Computed values

PBEsol run on Nb₂GaP (space group R-3m) finished: unit cell volume (hexagonal axes) = 200.6 Å³, number of formula units Z = 3
SCAN+rVV10 run on GaAl5P6 (space group P-4m2) finished: unit cell volume = 243.8 Å³, number of formula units Z = 1, volume per atom = 20.32 Å³
PBEsol run on ZnSiO₃ (space group C2/m) finished: unit cell volume = 189.5 Å³, number of formula units Z = 4
AM05 run on AgHg₂InS₄ (space group Cm) finished: unit cell volume = 403.5 Å³, number of atoms in the cell = 16
r²SCAN run on KAgGeF₆ (space group P312) finished: unit cell volume = 150.4 Å³, number of formula units Z = 1, volume per atom = 16.71 Å³
r²SCAN run on Gd₄Bi₂O₉ (space group P-3m1) finished: unit cell volume = 218.7 Å³, number of atoms in the cell = 15, volume per atom = 14.58 Å³
r²SCAN run on TaRu₅Si₄ (space group P4/mmm) finished: unit cell volume (Z = 1) = 130.0 Å³
optB86b-vdW run on ZrSiO₄ (space group R-3m) finished: unit cell volume (hexagonal axes) = 171.2 Å³, number of atoms in the cell = 18, volume per atom = 9.512 Å³
PBEsol run on WNi₃Zn₂ (space group P4/mmm) finished: unit cell volume (6 atoms) = 71.82 Å³
r2SCANh run on NaBO₂ (space group R-3c) finished: unit cell volume (hexagonal axes, Z = 18) = 769.0 Å³, volume per atom = 10.68 Å³
LDA run on SiSn (space group P-3m1) finished: unit cell volume = 209.2 Å³, number of formula units Z = 4
r2SCAN+rVV10 run on Cs2SbS2 (space group C2/m) finished: unit cell volume (20 atoms) = 807.2 Å³
PBE run on B₂NP (space group R3m) finished: unit cell volume (hexagonal axes, Z = 3) = 106.4 Å³
r2SCAN+rVV10 run on AgCdCl6 (space group P-1) finished: unit cell volume = 216.3 Å³, number of formula units Z = 1
r²SCAN run on Na2CuSb (space group Cmcm) finished: unit cell volume = 389.9 Å³, number of atoms in the cell = 16
PBEsol run on Na₂K₂SSe (space group P4mm) finished: unit cell volume = 171.0 Å³, number of formula units Z = 1
PET-OMAD-S (machine-learned potential) run on GaAlBN₃ (space group P3m1) finished: unit cell volume (Z = 1) = 55.54 Å³
r²SCAN run on Sr4ON2 (space group P2/m) finished: unit cell volume (56 atoms) = 1310 Å³, volume per atom = 23.40 Å³
PBE run on beta-HgS finished: unit cell volume (Z = 4) = 216.1 Å³
rVV10 run on Hf₂SnS₃Se₃ (space group P3m1) finished: unit cell volume (9 atoms) = 220.5 Å³, volume per atom = 24.50 Å³
PBEsol run on GeSi2 (space group Imma) finished: unit cell volume = 250.4 Å³, number of atoms in the cell = 12, volume per atom = 20.86 Å³
SevenNet-l3i5 (machine-learned potential) run on CaNb₂Ru₃ (space group P4/mmm) finished: unit cell volume = 103.8 Å³, number of formula units Z = 1
PET-OMat-S (machine-learned potential) run on FeAuNi2 (space group Pmma) finished: unit cell volume = 103.9 Å³, number of formula units Z = 2
PET-OMAD-S (machine-learned potential) run on Pd₅AuInBi (space group Immm) finished: unit cell volume (16 atoms) = 264.3 Å³